{"formula": "Bi2HgTe2Se2", "sg": "R-3m", "xc": "optB88-vdW", "net magnetisation per formula unit [μ_B]": 0.00}
{"formula": "MnAg4Sn", "sg": "R3m", "xc": "r²SCAN", "net magnetisation per formula unit [μ_B]": 0.00}
{"formula": "C3O6BCl3", "sg": "P1", "xc": "r2SCAN+rVV10", "net magnetisation per formula unit [μ_B]": 0.00}
{"formula": "In2AuLi", "sg": "Fm-3m", "xc": "r2SCAN+rVV10", "net magnetisation per formula unit [μ_B]": 0.00}
{"formula": "CrPdNi4", "sg": "F-43m", "xc": "HSE06", "remark": "not the ground state", "net magnetisation per formula unit [μ_B]": 7.23}
{"formula": "Zr2PdSe2S4", "sg": "C2/m", "xc": "r2SCAN+rVV10", "net magnetisation per formula unit [μ_B]": 0.00}
{"formula": "PdMnFe2", "sg": "Fm-3m", "xc": "MS-PBEl", "net magnetisation per formula unit [μ_B]": 9.69}
{"formula": "indium(III) chloride (InCl3)", "sg": "C2/m", "xc": "r2SCAN+rVV10", "net magnetisation per formula unit [μ_B]": 0.00}
{"formula": "HoCsS2", "sg": "R-3m", "xc": "r²SCAN", "remark": "not the ground state; doubtful: the cell isn't fully relaxed", "net magnetisation per formula unit [μ_B]": 4.0}
{"formula": "LiOsF6", "sg": "R-3", "xc": "r2SCAN+SOC", "remark": "other calculations of this phase find no net moment", "net magnetisation per formula unit [μ_B]": 2.92}
{"formula": "AlGe3Sb", "sg": "Pnma", "xc": "HSE06+D3", "net magnetisation per formula unit [μ_B]": 0.00}
{"formula": "Hf2Bi2N", "sg": "P-3m1", "xc": "r²SCAN", "net magnetisation per formula unit [μ_B]": 0.00}
{"formula": "Ni4Cu2Be3Si3", "sg": "P21", "xc": "r²SCAN", "net magnetisation per formula unit [μ_B]": 0.00}
{"formula": "Pt2CoRh", "sg": "R-3m", "xc": "PBEsol", "remark": "another spin order may be lower", "net magnetisation per formula unit [μ_B]": 2.20}
{"formula": "LiNa7O4", "sg": "P-43m", "xc": "r²SCAN", "net magnetisation per formula unit [μ_B]": 0.00}
{"formula": "Al3Cr2Sc4C3", "sg": "C2/c", "xc": "r²SCAN", "net magnetisation per formula unit [μ_B]": 0.00}
{"formula": "ytterbium(III) sulfide (Yb2S3)", "sg": "Ia-3", "xc": "r2SCAN+rVV10", "net magnetisation per formula unit [μ_B]": 0.99}
{"formula": "Zn3Sr4Si5", "sg": "P6_3/mmc", "xc": "r²SCAN", "net magnetisation per formula unit [μ_B]": 0.00}
{"formula": "PbNi2Lu", "sg": "Fm-3m", "xc": "r²SCAN", "net magnetisation per formula unit [μ_B]": 0.00}
{"formula": "InNi2La2", "sg": "P4/mbm", "xc": "r2SCAN+rVV10", "net magnetisation per formula unit [μ_B]": 0.00}
{"formula": "La2Ti3O9", "sg": "C2/m", "xc": "r2SCAN+rVV10", "net magnetisation per formula unit [μ_B]": 0.00}
{"formula": "YMoN2", "sg": "P4/mmm", "xc": "r²SCAN", "net magnetisation per formula unit [μ_B]": 0.00}
{"formula": "HfUTe4", "sg": "P2/m", "xc": "r2SCAN+rVV10", "net magnetisation per formula unit [μ_B]": 0.00}
{"formula": "Co4MnTaTi2", "sg": "P4/mmm", "xc": "r²SCAN", "net magnetisation per formula unit [μ_B]": 7.72}